First-principles data

BiSbS3 in Pnma, point defect Va_{Bi}; r2SCAN+rVV10 with HSE06 band edges; ZPL energy for electron capture by the +3 charge state: 1.24 eV; lattice relaxation energy for electron capture by the +3 charge state: 1.34 eV
V3Se4Te2 in P-6m2; mTASK; mean density of states in a window of roughly ±0.2 eV centred on EF: 0.195 states/eV per atom; near-EF spin polarization: 32.37 %; highest spin moment of any atom: 1.676 μ_B